First-principles data

Pb(HF2)F3 (space group C2/c) | r²SCAN + SOC | magnitude of the valence-band spin splitting: 0.00 meV | coefficient α of the SOC-induced valence-band spin splitting: 0.00 eV Å | conduction band spin-splitting energy: 0.00 meV | spin-splitting parameter α of the conduction band: 0.00 eV Å